Simulation summary

the Mg-Ag-Ga compound Mg₄Ag₅Ga₂ (No. 10) was studied in r2SCAN, where its hyperbolic window width equals 0.00 eV and its avg. Im ε_inter for λ from 800 to 2500 nm equals 66.
Within r2SCAN, the Sr-Mg-Ga compound SrMg₂Ga (No. 129) is found to have a hyperbolic window width of 0.00 eV and an avg. Im ε_inter for λ from 800 to 2500 nm of 36.
Y2Mg3Ru2 (C2/m) was studied in r2SCAN, where its hyperbolic window width equals 0.00 eV and its avg. Im ε_inter for λ from 800 to 2500 nm equals 40.
TaNb₃C₄ (tantalum niobium carbide) (No. 65) was studied in r2SCAN, where its hyperbolic window width equals 0.00 eV and its avg. Im ε_inter for λ from 800 to 2500 nm equals 17.